DFT results

| Formula | Space group | Functional | Result |
|---|---|---|---|
| cobalt nickel silicide (CoNiSi4) | P4/mmm, no. 123 | SevenNet-0 (machine-learned potential) | unit cell volume (Z = 1) 78.55 Å³ |
| Pd-Cu-Zn compound PdCu2Zn3 | P4/mmm, no. 123 | PET-OMat-S (machine-learned potential) | conventional cell volume (Z = 1) 81.01 Å³ |